DFT results

Q: What does SCAN give for orthorhombic Au$_{4}$K$_{4}$Se$_{7}$S (Imm2, #44) (remark: doubtful: it includes the strain energy of another functional's geometry)?
A: The E$_{mix}$ (ref. KAuSe$_{2}$ and KAuS$_{2}$, both P4/mbm) is 2.074 meV/atom.